Calculated properties

crystal & space group & functional & interband ε2 (0.5 eV) & interband ε2 (0.75 eV) & interband ε2 (1 eV) & interband ε2 (1.25 eV) & interband ε2 (1.5 eV) & interband ε2 (2 eV) \\
\hline
monoclinic Y$_{5}$Te$_{5}$S$_{2}$ & C2/m, monoclinic & r2SCAN+rVV10 & 5.7 & 4.1 & 4.3 & 3.3 & 1.7 & 1.3 \\